r2SCAN+rVV10 gives C₂₀H₈NiS₁₂ (P1̄, No. 2) a plasma frequency of 0.42 eV, an rms electron group velocity at EF of 1.51 ×10⁵ m/s, a ρ·λ of 473 ×10⁻¹⁶ Ω m², a plasma frequency along the direction where it is lowest of 0.07 eV, a largest principal plasma frequency of 0.70 eV and a product of resistivity and electron mean free path along the most favourable axis of 186 ×10⁻¹⁶ Ω m². r2SCAN predicts that FeHf₂Zn (P4/mmm, No. 123) has a plasma frequency of 3.96 eV, an rms electron group velocity at EF of 4.45 ×10⁵ m/s, a ρ·λ of 15.0 ×10⁻¹⁶ Ω m², a plasma frequency along the direction where it is lowest of 3.61 eV, a largest principal plasma frequency of 4.58 eV and a product of resistivity and electron mean free path along the most favourable axis of 11.4 ×10⁻¹⁶ Ω m². r2SCAN gives Mn2NiGe (F-43m) a plasma frequency of 3.56 eV, an rms electron group velocity at EF of 3.46 ×10⁵ m/s, a ρ·λ of 14.5 ×10⁻¹⁶ Ω m² and a current spin polarization of -7 %. r2SCAN predicts that BIrNi₂Zn (P4/mmm, No. 123) has a plasma frequency of 1.58 eV, an rms electron group velocity at EF of 3.04 ×10⁵ m/s, a ρ·λ of 65.9 ×10⁻¹⁶ Ω m², a plasma frequency along the direction where it is lowest of 1.49 eV, a largest principal plasma frequency of 1.62 eV and a product of resistivity and electron mean free path along the most favourable axis of 65.1 ×10⁻¹⁶ Ω m². r2SCAN gives Ca2Mg3Ga2 (C2/m) a plasma frequency of 4.16 eV, an rms electron group velocity at EF of 5.71 ×10⁵ m/s, a ρ·λ of 17.5 ×10⁻¹⁶ Ω m², a plasma frequency along the direction where it is lowest of 3.54 eV, a largest principal plasma frequency of 4.82 eV and a product of resistivity and electron mean free path along the most favourable axis of 13.5 ×10⁻¹⁶ Ω m². r2SCAN gives La2Au2Ga3 (C2/m) a plasma frequency of 3.77 eV, an rms electron group velocity at EF of 4.50 ×10⁵ m/s, a ρ·λ of 17.3 ×10⁻¹⁶ Ω m², a plasma frequency along the direction where it is lowest of 3.64 eV, a largest principal plasma frequency of 3.94 eV and a product of resistivity and electron mean free path along the most favourable axis of 15.0 ×10⁻¹⁶ Ω m². r2SCAN gives Sb₁₈Zr₁₁ (I4̄2d, No. 122) a plasma frequency of 2.34 eV, an rms electron group velocity at EF of 4.26 ×10⁵ m/s, a ρ·λ of 41.9 ×10⁻¹⁶ Ω m², a plasma frequency along the direction where it is lowest of 0.88 eV, a largest principal plasma frequency of 2.79 eV and a product of resistivity and electron mean free path along the most favourable axis of 29.4 ×10⁻¹⁶ Ω m². r2SCAN predicts that MgPt2Si2 (C2/m) has a plasma frequency of 4.58 eV, an rms electron group velocity at EF of 7.11 ×10⁵ m/s, a ρ·λ of 17.4 ×10⁻¹⁶ Ω m², a plasma frequency along the direction where it is lowest of 3.94 eV, a largest principal plasma frequency of 5.26 eV and a product of resistivity and electron mean free path along the most favourable axis of 13.3 ×10⁻¹⁶ Ω m². r2SCAN predicts that BIr₆Ti₂ (P4/mmm, No. 123) has a plasma frequency of 4.22 eV, an rms electron group velocity at EF of 5.34 ×10⁵ m/s, a ρ·λ of 15.2 ×10⁻¹⁶ Ω m², a plasma frequency along the direction where it is lowest of 3.47 eV, a largest principal plasma frequency of 4.55 eV and a product of resistivity and electron mean free path along the most favourable axis of 13.1 ×10⁻¹⁶ Ω m². r2SCAN gives SrPt2GeSb (P21/m) a plasma frequency of 4.60 eV, an rms electron group velocity at EF of 6.61 ×10⁵ m/s, a ρ·λ of 16.1 ×10⁻¹⁶ Ω m², a plasma frequency along the direction where it is lowest of 3.10 eV, a largest principal plasma frequency of 5.25 eV and a product of resistivity and electron mean free path along the most favourable axis of 12.7 ×10⁻¹⁶ Ω m². r2SCAN gives LaNiGa2Al4 (P4/mmm) a plasma frequency of 4.23 eV, an rms electron group velocity at EF of 8.00 ×10⁵ m/s, a ρ·λ of 23.5 ×10⁻¹⁶ Ω m², a plasma frequency along the direction where it is lowest of 3.53 eV, a largest principal plasma frequency of 4.55 eV and a product of resistivity and electron mean free path along the most favourable axis of 21.3 ×10⁻¹⁶ Ω m². r2SCAN predicts that CuGeSr₂ (P2₁/m, No. 11) has a plasma frequency of 2.09 eV, an rms electron group velocity at EF of 3.49 ×10⁵ m/s, a ρ·λ of 42.1 ×10⁻¹⁶ Ω m², a plasma frequency along the direction where it is lowest of 1.20 eV, a largest principal plasma frequency of 2.92 eV and a product of resistivity and electron mean free path along the most favourable axis of 23.2 ×10⁻¹⁶ Ω m².